DFT results

[SevenNet-0 (machine-learned potential)] MgCd5O6 [Cm]: cell volume (Z = 2) = 388.1 Å³
[r²SCAN+rVV10] Cs3RbPb2Sn2 [P23]: cell volume (64 atoms) = 3034 Å³
[N12] UNi2B2C [I4/mmm]: cell volume (Z = 2) = 125.2 Å³, volume per atom = 10.44 Å³
[DFT (r2SCAN)] LiPbBr3 [R3c]: cell volume (hexagonal axes, 30 atoms) = 892.2 Å³, volume per atom = 29.74 Å³